At the GGA-PBEsol level, trigonal Cs3Zn4Sb5O18 (space group P321, no. 150) (compare: mixture) shows a DFT energy gap at the PBEsol level of 1.88 eV.